DFT results

La2MgNiO6 [R-3], temperature: 300, mass of: La, mass: 40.0 by Boltzmann equation in r²SCAN+U, with La's mass set to 40 → average lattice thermal conductivity at 300 K (BTE, r2SCAN+U) with the atomic mass of one element changed 4.03 W m⁻¹ K⁻¹, lattice thermal conductivity along the most conductive direction at 300 K from the Boltzmann transport equation (r2SCAN+U, atomic mass of one element changed) 4.55 W m⁻¹ K⁻¹, minimum over directions of the lattice thermal conductivity κ_l at 300 K from r2SCAN+U Boltzmann transport with mass substitution on one element 3.77 W m⁻¹ K⁻¹, lattice thermal conductivity anisotropy ratio κ_max/κ_min at 300 K (BTE, r2SCAN+U, one element's mass changed) 1.21, isotopically pure κ_lat at 300 K (orientational average, phonon BTE, r²SCAN+U, mass substitution on one element) 4.05 W m⁻¹ K⁻¹, r2SCAN+U BTE mode-averaged phonon linewidth normalized by frequency at 300 K with mass substitution on one element 2.40 %
Li₄Sn₅O₁₂ [C2/c], temperature: 300, mass of: Sn, mass: 47.9 by Boltzmann equation in r²SCAN+U, with Sn's mass set to 47.9 → average lattice thermal conductivity at 300 K (BTE, r2SCAN+U) with the atomic mass of one element changed 5.34 W m⁻¹ K⁻¹, lattice thermal conductivity along the most conductive direction at 300 K from the Boltzmann transport equation (r2SCAN+U, atomic mass of one element changed) 6.56 W m⁻¹ K⁻¹, minimum over directions of the lattice thermal conductivity κ_l at 300 K from r2SCAN+U Boltzmann transport with mass substitution on one element 4.14 W m⁻¹ K⁻¹, lattice thermal conductivity anisotropy ratio κ_max/κ_min at 300 K (BTE, r2SCAN+U, one element's mass changed) 1.59, isotopically pure κ_lat at 300 K (orientational average, phonon BTE, r²SCAN+U, mass substitution on one element) 5.38 W m⁻¹ K⁻¹, r2SCAN+U BTE mode-averaged phonon linewidth normalized by frequency at 300 K with mass substitution on one element 2.33 %